Within r2SCAN, BaCa2Au6 (space group Immm) is found to have a ħω_p of 3.97 eV, an rms Fermi velocity ⟨v_F²⟩^(1/2) of 7.63 ×10⁵ m/s, a λ × ρ0 of 24.6 ×10⁻¹⁶ Ω m², a lowest plasma frequency ωp of 3.80 eV, a max. plasma freq. of 4.08 eV and a resistivity scaling figure of merit ρλ for the best axis of 23.6 ×10⁻¹⁶ Ω m².

Hf6MnSn2 (space group P-62m) was studied in r2SCAN, where its ħω_p equals 3.05 eV, its rms Fermi velocity ⟨v_F²⟩^(1/2) equals 3.47 ×10⁵ m/s, its λ × ρ0 equals 19.0 ×10⁻¹⁶ Ω m², its lowest plasma frequency ωp equals 1.85 eV, its max. plasma freq. equals 4.59 eV and its resistivity scaling figure of merit ρλ for the best axis equals 8.57 ×10⁻¹⁶ Ω m².

Ba2Pt3AuSi4 (space group P-4m2) was studied in r2SCAN, where its ħω_p equals 4.29 eV, its rms Fermi velocity ⟨v_F²⟩^(1/2) equals 5.45 ×10⁵ m/s, its λ × ρ0 equals 15.3 ×10⁻¹⁶ Ω m², its lowest plasma frequency ωp equals 2.52 eV, its max. plasma freq. equals 4.94 eV and its resistivity scaling figure of merit ρλ for the best axis equals 11.4 ×10⁻¹⁶ Ω m².

Within r2SCAN, SrCa4Rh (space group Immm) is found to have a ħω_p of 3.11 eV, an rms Fermi velocity ⟨v_F²⟩^(1/2) of 4.31 ×10⁵ m/s, a λ × ρ0 of 22.8 ×10⁻¹⁶ Ω m², a lowest plasma frequency ωp of 2.70 eV, a max. plasma freq. of 3.72 eV and a resistivity scaling figure of merit ρλ for the best axis of 16.8 ×10⁻¹⁶ Ω m².

Sc2Co (space group C2/m) was studied in r2SCAN, where its ħω_p equals 1.78 eV, its rms Fermi velocity ⟨v_F²⟩^(1/2) equals 1.95 ×10⁵ m/s, its λ × ρ0 equals 33.0 ×10⁻¹⁶ Ω m², its lowest plasma frequency ωp equals 1.61 eV, its max. plasma freq. equals 1.95 eV and its resistivity scaling figure of merit ρλ for the best axis equals 30.4 ×10⁻¹⁶ Ω m².

Within r2SCAN, FePdPt (space group C2/c) is found to have a ħω_p of 5.01 eV, an rms Fermi velocity ⟨v_F²⟩^(1/2) of 5.15 ×10⁵ m/s, a λ × ρ0 of 12.3 ×10⁻¹⁶ Ω m², a lowest plasma frequency ωp of 4.75 eV, a max. plasma freq. of 5.16 eV and a resistivity scaling figure of merit ρλ for the best axis of 11.0 ×10⁻¹⁶ Ω m².

Rh2Zn5Ga (space group Pbam) was studied in r2SCAN, where its ħω_p equals 5.29 eV, its rms Fermi velocity ⟨v_F²⟩^(1/2) equals 6.38 ×10⁵ m/s, its λ × ρ0 equals 11.9 ×10⁻¹⁶ Ω m², its lowest plasma frequency ωp equals 4.92 eV, its max. plasma freq. equals 5.82 eV and its resistivity scaling figure of merit ρλ for the best axis equals 10.5 ×10⁻¹⁶ Ω m².

Within r2SCAN, Mg6Si2N (space group Fm-3m) is found to have a ħω_p of 3.37 eV, an rms Fermi velocity ⟨v_F²⟩^(1/2) of 4.41 ×10⁵ m/s and a λ × ρ0 of 20.8 ×10⁻¹⁶ Ω m².

Within r2SCAN, HfCuZn (space group Immm) is found to have a ħω_p of 5.25 eV, an rms Fermi velocity ⟨v_F²⟩^(1/2) of 4.84 ×10⁵ m/s, a λ × ρ0 of 9.12 ×10⁻¹⁶ Ω m², a lowest plasma frequency ωp of 4.11 eV, a max. plasma freq. of 6.87 eV and a resistivity scaling figure of merit ρλ for the best axis of 5.59 ×10⁻¹⁶ Ω m².

CaIn (space group Cmmm) was studied in r2SCAN, where its ħω_p equals 5.15 eV, its rms Fermi velocity ⟨v_F²⟩^(1/2) equals 8.38 ×10⁵ m/s, its λ × ρ0 equals 16.2 ×10⁻¹⁶ Ω m², its lowest plasma frequency ωp equals 3.10 eV, its max. plasma freq. equals 6.04 eV and its resistivity scaling figure of merit ρλ for the best axis equals 11.9 ×10⁻¹⁶ Ω m².

CaAuAl (space group P-62m) was studied in r2SCAN, where its ħω_p equals 4.73 eV, its rms Fermi velocity ⟨v_F²⟩^(1/2) equals 6.08 ×10⁵ m/s, its λ × ρ0 equals 15.1 ×10⁻¹⁶ Ω m², its lowest plasma frequency ωp equals 4.61 eV, its max. plasma freq. equals 4.78 eV and its resistivity scaling figure of merit ρλ for the best axis equals 14.1 ×10⁻¹⁶ Ω m².

Within r2SCAN, FeNi14Ru (space group Amm2) is found to have a ħω_p of 4.17 eV, an rms Fermi velocity ⟨v_F²⟩^(1/2) of 2.69 ×10⁵ m/s, a λ × ρ0 of 9.90 ×10⁻¹⁶ Ω m², a lowest plasma frequency ωp of 3.72 eV, a max. plasma freq. of 4.40 eV and a resistivity scaling figure of merit ρλ for the best axis of 8.52 ×10⁻¹⁶ Ω m².

Within r2SCAN, Y2Nb4Ga3C3 (space group C2/c) is found to have a ħω_p of 2.10 eV, an rms Fermi velocity ⟨v_F²⟩^(1/2) of 2.51 ×10⁵ m/s, a λ × ρ0 of 31.4 ×10⁻¹⁶ Ω m², a lowest plasma frequency ωp of 1.87 eV, a max. plasma freq. of 2.42 eV and a resistivity scaling figure of merit ρλ for the best axis of 24.6 ×10⁻¹⁶ Ω m².

TiNb2Si2 (space group P4/mbm) was studied in r2SCAN, where its ħω_p equals 2.49 eV, its rms Fermi velocity ⟨v_F²⟩^(1/2) equals 3.94 ×10⁵ m/s, its λ × ρ0 equals 32.9 ×10⁻¹⁶ Ω m², its lowest plasma frequency ωp equals 2.22 eV, its max. plasma freq. equals 2.95 eV and its resistivity scaling figure of merit ρλ for the best axis equals 24.1 ×10⁻¹⁶ Ω m².

Sc3TiNb3N8 (space group R-3m) was studied in r2SCAN, where its ħω_p equals 4.49 eV, its rms Fermi velocity ⟨v_F²⟩^(1/2) equals 6.24 ×10⁵ m/s, its λ × ρ0 equals 16.3 ×10⁻¹⁶ Ω m², its lowest plasma frequency ωp equals 3.41 eV, its max. plasma freq. equals 4.95 eV and its resistivity scaling figure of merit ρλ for the best axis equals 13.5 ×10⁻¹⁶ Ω m².

TiFe4Ga (space group F-43m) was studied in r2SCAN, where its ħω_p equals 3.42 eV, its rms Fermi velocity ⟨v_F²⟩^(1/2) equals 3.66 ×10⁵ m/s, its λ × ρ0 equals 16.7 ×10⁻¹⁶ Ω m² and its current spin polarization equals 64 %.

CaPtSi2 (space group Cmcm) was studied in r2SCAN, where its ħω_p equals 4.97 eV, its rms Fermi velocity ⟨v_F²⟩^(1/2) equals 6.78 ×10⁵ m/s, its λ × ρ0 equals 14.8 ×10⁻¹⁶ Ω m², its lowest plasma frequency ωp equals 3.42 eV, its max. plasma freq. equals 5.84 eV and its resistivity scaling figure of merit ρλ for the best axis equals 10.5 ×10⁻¹⁶ Ω m².

Sc5In2Te2 (space group Cmce) was studied in r2SCAN, where its ħω_p equals 1.43 eV, its rms Fermi velocity ⟨v_F²⟩^(1/2) equals 2.12 ×10⁵ m/s, its λ × ρ0 equals 54.3 ×10⁻¹⁶ Ω m², its lowest plasma frequency ωp equals 1.43 eV, its max. plasma freq. equals 1.44 eV and its resistivity scaling figure of merit ρλ for the best axis equals 51.8 ×10⁻¹⁶ Ω m².

LaYNb (space group P4/nmm) was studied in r2SCAN, where its ħω_p equals 3.32 eV, its rms Fermi velocity ⟨v_F²⟩^(1/2) equals 3.37 ×10⁵ m/s, its λ × ρ0 equals 16.6 ×10⁻¹⁶ Ω m², its lowest plasma frequency ωp equals 2.51 eV, its max. plasma freq. equals 3.66 eV and its resistivity scaling figure of merit ρλ for the best axis equals 13.9 ×10⁻¹⁶ Ω m².

Within r2SCAN, LaZn4Ge3 (space group P4/mmm) is found to have a ħω_p of 4.16 eV, an rms Fermi velocity ⟨v_F²⟩^(1/2) of 7.58 ×10⁵ m/s, a λ × ρ0 of 23.2 ×10⁻¹⁶ Ω m², a lowest plasma frequency ωp of 2.42 eV, a max. plasma freq. of 4.80 eV and a resistivity scaling figure of merit ρλ for the best axis of 18.2 ×10⁻¹⁶ Ω m².

Within r2SCAN, Y5Ru19P12 (space group P-62m) is found to have a ħω_p of 2.04 eV, an rms Fermi velocity ⟨v_F²⟩^(1/2) of 2.40 ×10⁵ m/s, a λ × ρ0 of 30.3 ×10⁻¹⁶ Ω m², a lowest plasma frequency ωp of 1.29 eV, a max. plasma freq. of 3.02 eV and a resistivity scaling figure of merit ρλ for the best axis of 14.0 ×10⁻¹⁶ Ω m².

Within r2SCAN, Sc4Co2NiIr (space group R-3m) is found to have a ħω_p of 4.23 eV, an rms Fermi velocity ⟨v_F²⟩^(1/2) of 5.63 ×10⁵ m/s, a λ × ρ0 of 15.9 ×10⁻¹⁶ Ω m², a lowest plasma frequency ωp of 4.19 eV, a max. plasma freq. of 4.32 eV and a resistivity scaling figure of merit ρλ for the best axis of 15.4 ×10⁻¹⁶ Ω m².

Within r2SCAN+rVV10, In4Bi (space group Cmce) is found to have a ħω_p of 6.19 eV, an rms Fermi velocity ⟨v_F²⟩^(1/2) of 9.97 ×10⁵ m/s, a λ × ρ0 of 13.5 ×10⁻¹⁶ Ω m², a lowest plasma frequency ωp of 5.74 eV, a max. plasma freq. of 6.60 eV and a resistivity scaling figure of merit ρλ for the best axis of 12.0 ×10⁻¹⁶ Ω m².

Within r2SCAN, LuCdSn (space group I4/mmm) is found to have a ħω_p of 4.01 eV, an rms Fermi velocity ⟨v_F²⟩^(1/2) of 7.87 ×10⁵ m/s, a λ × ρ0 of 24.7 ×10⁻¹⁶ Ω m², a lowest plasma frequency ωp of 2.78 eV, a max. plasma freq. of 4.50 eV and a resistivity scaling figure of merit ρλ for the best axis of 19.7 ×10⁻¹⁶ Ω m².

LaNi4As3 (space group P4/mmm) was studied in r2SCAN, where its ħω_p equals 4.12 eV, its rms Fermi velocity ⟨v_F²⟩^(1/2) equals 3.65 ×10⁵ m/s, its λ × ρ0 equals 11.2 ×10⁻¹⁶ Ω m², its lowest plasma frequency ωp equals 3.28 eV, its max. plasma freq. equals 4.49 eV and its resistivity scaling figure of merit ρλ for the best axis equals 9.36 ×10⁻¹⁶ Ω m².

Within r2SCAN, Sc3N2S (space group P-3m1) is found to have a ħω_p of 3.84 eV, an rms Fermi velocity ⟨v_F²⟩^(1/2) of 6.17 ×10⁵ m/s, a λ × ρ0 of 20.8 ×10⁻¹⁶ Ω m², a lowest plasma frequency ωp of 1.75 eV, a max. plasma freq. of 4.54 eV and a resistivity scaling figure of merit ρλ for the best axis of 15.0 ×10⁻¹⁶ Ω m².

Within r2SCAN, Li13Sn5 (space group P-3m1) is found to have a ħω_p of 3.93 eV, an rms Fermi velocity ⟨v_F²⟩^(1/2) of 7.93 ×10⁵ m/s, a λ × ρ0 of 25.5 ×10⁻¹⁶ Ω m², a lowest plasma frequency ωp of 2.82 eV, a max. plasma freq. of 4.38 eV and a resistivity scaling figure of merit ρλ for the best axis of 20.9 ×10⁻¹⁶ Ω m².

Within r2SCAN, NiGe (space group P63/mmc) is found to have a ħω_p of 7.37 eV, an rms Fermi velocity ⟨v_F²⟩^(1/2) of 8.04 ×10⁵ m/s, a λ × ρ0 of 7.64 ×10⁻¹⁶ Ω m², a lowest plasma frequency ωp of 5.92 eV, a max. plasma freq. of 8.00 eV and a resistivity scaling figure of merit ρλ for the best axis of 6.46 ×10⁻¹⁶ Ω m².

LaMg2Al (space group Cmcm) was studied in r2SCAN, where its ħω_p equals 2.23 eV, its rms Fermi velocity ⟨v_F²⟩^(1/2) equals 3.92 ×10⁵ m/s, its λ × ρ0 equals 40.7 ×10⁻¹⁶ Ω m², its lowest plasma frequency ωp equals 2.12 eV, its max. plasma freq. equals 2.33 eV and its resistivity scaling figure of merit ρλ for the best axis equals 37.5 ×10⁻¹⁶ Ω m².

Within r2SCAN, Sc3NiPd (space group P21/m) is found to have a ħω_p of 2.39 eV, an rms Fermi velocity ⟨v_F²⟩^(1/2) of 2.13 ×10⁵ m/s, a λ × ρ0 of 20.0 ×10⁻¹⁶ Ω m², a lowest plasma frequency ωp of 1.92 eV, a max. plasma freq. of 2.70 eV and a resistivity scaling figure of merit ρλ for the best axis of 16.5 ×10⁻¹⁶ Ω m².

FeRhF (space group P2/m) was studied in r2SCAN, where its ħω_p equals 3.43 eV, its rms Fermi velocity ⟨v_F²⟩^(1/2) equals 3.22 ×10⁵ m/s, its λ × ρ0 equals 17.3 ×10⁻¹⁶ Ω m², its lowest plasma frequency ωp equals 0.62 eV, its max. plasma freq. equals 4.30 eV and its resistivity scaling figure of merit ρλ for the best axis equals 10.4 ×10⁻¹⁶ Ω m².

Within r2SCAN, Sr3Bi2V3O14 (space group P-1) is found to have a ħω_p of 0.94 eV, an rms Fermi velocity ⟨v_F²⟩^(1/2) of 1.56 ×10⁵ m/s, a λ × ρ0 of 88.4 ×10⁻¹⁶ Ω m², a lowest plasma frequency ωp of 0.13 eV, a max. plasma freq. of 1.62 eV and a resistivity scaling figure of merit ρλ for the best axis of 30.2 ×10⁻¹⁶ Ω m².